First-principles data

UHf2N4 in Cmcm, V_N⁰ center; r2SCAN; change in net spin moment caused by a single vacancy: 0.98 μ_B
Pt2GaGeSe8 in P2/m, V_Se⁰ center; r2SCAN; change in net spin moment caused by a single vacancy: 0.00 μ_B
Zr3Au4Sn4 in P-43m, V_Sn⁰ center; r2SCAN; change in net spin moment caused by a single vacancy: 0.00 μ_B
Mg6Ag3Cd in P21/m, neutral Mg vacancy; r2SCAN; change in net spin moment caused by a single vacancy: 0.00 μ_B
Cd2Zn2PS2Br in P2221, V_Cd⁰ center; r2SCANh; change in net spin moment caused by a single vacancy: 0.00 μ_B
CsNbN2 in I-42d, V_N⁰ center; r2SCAN; change in net spin moment caused by a single vacancy: 0.92 μ_B